DFT results

Calculations on corundum-type In₂O₃ (+4.5% shear strain between [1-100] and [0001]) with DFT-PBEsol (remark: doubtful) yield a static permittivity of 13.3.